Computed values

Task: estimate the r2SCAN+U result for Co10Ge3O16 in R-3m.
Answer: 3d orbital population per Co atom (occupied states) 7.2, Co 3d-band center vs. VBM (occupied states) -2.74 eV, 4s orbital population per Ge atom (occupied states) 0.6, Ge 4s-band center vs. VBM (occupied states) -8.25 eV, 4p orbital population per Ge atom (occupied states) 0.9 and Ge 4p-band center vs. VBM (occupied states) -5.41 eV

Task: estimate the r²SCAN result for Sr3Ir8B6 in Fmmm.
Answer: unscreened plasma energy of the conduction electrons 3.19 eV, unscreened plasma energy (minimum over polarisation directions) 2.47 eV, energy of the lowest plasmon mode 15.09 eV, fraction of incident sunlight absorbed by an opaque specimen 51 %, visible light transmission (VLT) through a 10 nm film 27 % and width of the photon-energy range with hyperbolic dispersion 0.00 eV

Task: estimate the r²SCAN result for Li2CaPaF8 in I-4.
Answer: spin splitting between the valence band edges 5.37 eV and conduction band edge splitting ΔEc between spin channels 0.64 eV

Task: estimate the r2SCAN+rVV10 result for Ce2CI2 in R-3m.
Answer: DOS(EF) (with SOC) 1.35 per eV per atom

Task: estimate the r2SCAN + SOC result for electron carriers in Mg2HfTiN4 in P2/m (remark: The undoped crystal's own electrons and holes change the coefficient by 10 μV/K or more up to 10¹⁸ per cm³ at 900 K, and the second set's often at heavier doping and lower temperature too. Those values hang on the gap, and on giving electrons and holes the same relaxation time. r2SCAN usually makes a gap too narrow. HSE06 gives these bands a gap of 1.54 eV).
Answer: S at carrier concentration 1e+18 cm⁻³ and T = 300 K -473 μV/K, S at carrier concentration 1e+19 cm⁻³ and T = 300 K -282 μV/K, S at carrier concentration 1e+20 cm⁻³ and T = 300 K -128 μV/K and S at carrier concentration 1e+21 cm⁻³ and T = 300 K -42 μV/K

Q: What does r²SCAN give for BaMgAu4Zn2 in R-3m?
A: The elastic modulus c11 is 108 GPa, the elastic modulus c12 is 57.2 GPa, the elastic modulus c13 is 41.3 GPa, the elastic modulus c33 is 77.6 GPa, the elastic modulus c44 is 19.5 GPa and the elastic modulus c14 is -12.8 GPa.

Q: What does r2SCAN+rVV10 shifted to the HSE06 gap give for CaAl2Se4 in I422?
A: The direct absorption edge (α = 1 μm⁻¹) is 3.95 eV, the calculated blueshift of the absorption onset from the bandgap is 0.21 eV, the direct absorption edge (α = 10 μm⁻¹) is 4.35 eV, the direct contribution to the absorption coefficient at 589 nm is 0.00 per μm and the theoretical maximum power conversion efficiency of a 0.5 μm thick solar cell from direct absorption is 0.1 %.

Task: estimate the LDA result for Zn2Ge in Fm-3m.
Answer: cell volume per atom 16.8 Å3/atom